Simulation summary

r²SCAN predicts that tetragonal Na5Pr4Si4O16F in I-4 has a nonlinear optical Miller delta δ_M of 0.037 pm/V.